Simulation summary

PBEsol+DMFT predicts that the (100) facet of Co₂Ni (I4/mmm) (thickness t = 6.1 Å) has an electronic heat capacity coefficient γ of 88.71 mJ/(mol K²).

PBEsol+DMFT predicts that Mg4Rh8AlSi3 (Pm-3m) has an electronic heat capacity coefficient γ of 6.70 mJ/(mol K²).

PBEsol+DMFT predicts that Co₃Fe (P6₃/mmc) has an electronic heat capacity coefficient γ of 53.76 mJ/(mol K²).

PBEsol+DMFT gives Nb₂N (P4₂/mnm) an electronic heat capacity coefficient γ of 6.255 mJ/(mol K²).

PBEsol+DMFT predicts that the (110) facet of RhCo₃ (P4/mmm) (thickness t = 3.6 Å) has an electronic heat capacity coefficient γ of 153.52 mJ/(mol K²).

PBEsol+DMFT predicts that W₂Ni (I4/mcm) has an electronic heat capacity coefficient γ of 8.589 mJ/(mol K²).

PBEsol+DMFT predicts that LaRu₂SiAs (I4mm) has an electronic heat capacity coefficient γ of 5.000 mJ/(mol K²).

PBEsol+DMFT gives NiGe₂ (Fm3̄m) an electronic heat capacity coefficient γ of 2.817 mJ/(mol K²).